First-principles data

r2SCAN with HSE06 band edges predicts that a rhodium-on-zinc antisite defect (RhZn) in ZnRh$_{2}$Se$_{4}$ (Fd-3m, cubic) (defect formation energy minimized over growth conditions) has a defect formation energy of the -3 charge state for E$_{F}$ at the valence band edge of 4.62 eV.
r2SCAN shifted to the HSE06 gap predicts that LiMgPS$_{4}$ (I-4, tetragonal) has a direct optical absorption onset E$_{onset}$ at 1 μm⁻¹ of 4.34 eV, a calculated offset of the absorption onset above the band gap of 0.48 eV, a direct optical absorption onset E$_{onset}$ at 10 μm⁻¹ of 5.29 eV, a direct contribution to the absorption coefficient at 589 nm of 0.00 per μm and a theoretical maximum power conversion efficiency of a 0.5 μm thick solar cell from direct absorption of 0.0 %.
r2SCAN + SOC predicts that Hg$_{3}$Sb$_{2}$Br$_{2}$ (P-1, triclinic) has a valence-band spin splitting Δ$_{v}$ of 0.00 meV, a valence-band linear Rashba/Dresselhaus spin-splitting coefficient of 0.00 eV Å, a CB spin splitting of 0.00 meV and a conduction-band spin-splitting coefficient α of 0.00 eV Å.
r²SCAN gives Zr5Si3S (P63/mcm) a partial DOS of Zr 4d states at E$_{F}$ per eV and Zr atom of 0.52, a partial DOS of Si 3p states at E$_{F}$ per eV and Si atom of 0.072 and a partial DOS of S 3p states at E$_{F}$ per eV and S atom of 0.046.
r²SCAN gives Ba6ZnRu2O12 (C2/m) an average phonon frequency of the Ba atoms of 108 cm⁻¹, an average phonon frequency of the Zn atoms of 167 cm⁻¹, an average phonon frequency of the Ru atoms of 258 cm⁻¹ and an average phonon frequency of the O atoms of 361 cm⁻¹.
r2SCAN + SOC predicts that mobile holes (h⁺) in Li$_{2}$NbO$_{3}$ (C2/m, monoclinic) (remark: The undoped crystal's own electrons and holes change the coefficient by 10 μV/K or more up to 10¹⁸ per cm³ at 600 K and up to 10¹⁹ at 900 K, and the second set's often at heavier doping and lower temperature too. Those values hang on the gap, and on giving electrons and holes the same relaxation time. r2SCAN usually makes a gap too narrow. HSE06 gives these bands a gap of 1.64 eV) has a maximum PF/τ at 300 K of 8.8 ×10¹⁰ W/(m K² s), a maximum PF/τ at 600 K of 22 ×10¹⁰ W/(m K² s) and a maximum PF/τ at 900 K of 29 ×10¹⁰ W/(m K² s).
In experiments on NaHSe (II, R-3m), the formation enthalpy is -27.8 kcal/mol, or -0.402 eV/atom. PET-OMat-S (machine-learned potential) predicts that NaHSe (Amm2, orthorhombic) (remark: doubtful: it includes the strain energy of another functional's geometry) has a heat of formation of -0.56 eV per atom.
HSE06 + SOC predicts that mobile holes (h⁺) in β-Li$_{2}$BeSiO$_{4}$ has a maximum PF/τ at 300 K of 12 ×10¹⁰ W/(m K² s), a maximum PF/τ at 600 K of 23 ×10¹⁰ W/(m K² s) and a maximum PF/τ at 900 K of 25 ×10¹⁰ W/(m K² s).
In experiments on GaP (F-43m), the density is 4.13 g/cm³ (zincblende, 300 K) and the cohesive energy is 168.8 kcal/mol (sphalerite, heat of atomization from formation and evaporation heats). r²SCAN predicts that zinc-blende GaP (F-43m, cubic) has a ρ of 4.13 g/cc, a formation energy with respect to competing phases of -459 meV atom⁻¹ and a cohesive energy of 3.64 eV per atom.
r2SCAN+rVV10 gives LaInS$_{2}$ (R3m, rhombohedral) a density of states effective mass for electrons of 4.3 mₑ, an effective density of states for electrons at T = 300 K of 2.2e+20 per cm³, a ΔE to next CB of 0.57 eV, a m$_{h}$* of 0.45 mₑ, a m$_{h}$* (DOS) of 0.46 mₑ and an effective density of states for holes at T = 300 K of 7.7e+18 per cm³.
r2SCAN with HSE06 band edges gives a selenium dopant on a sulfur site (SeS) in PtS (P4$_{2}$/m, tetragonal) (defect formation energy minimized over growth conditions) a defect formation energy of the 0 charge state for E$_{F}$ at the valence band edge of 0.28 eV.
optPBE-vdW predicts that Y6RhZn5 (Cmmm) has an electronic DOS in a window of about ±0.4 eV centered on the Fermi energy of 0.705 states/eV per atom.
HSE gives the Pt 4f7/2 core level of PtSnS (Pca21) an E$_{B}$ measured from E$_{VBM}$ of 70.73 eV.
HSE gives InPO4·H2O (P-1) a calculated E$_{g}$ (direct) of 5.70 eV.
r²SCAN predicts that La$_{2}$TiPd$_{3}$Sb$_{4}$ (P-4m2, tetragonal) has a Ti NQCC (absolute value) of 21.7 MHz and a highest-frequency Ti NQR line of 4.65 MHz.
r2SCAN+U shifted to the HSE06 gap predicts that Ba3Mn2O8 (R-3m) has a static index of refraction (electronic only) of 2.01, an ε$_{∞}$ of 4.04, an index of refraction n for 589 nm light of 2.07, a static electronic birefringence of 0.033, a birefringence (λ = 589 nm) of 0.036 and an Abbe value of 22.